[r2SCAN+rVV10 with dielectric-dependent hybrid r2SCAN band edges] ZnGeP2(110)/AgAlS2(110) (remark: this method missed its lab check): Ev(ZnGeP2) - Ev(AgAlS2) = 1.32 eV, Ec(ZnGeP2) - Ec(AgAlS2) = -0.61 eV
[r2SCAN+rVV10 with HSE06 band edges] InSe(0001) (P63/mmc)/NbBO4(110): Ev(InSe) - Ev(NbBO4) = 3.55 eV, Ec(InSe) - Ec(NbBO4) = 0.370 eV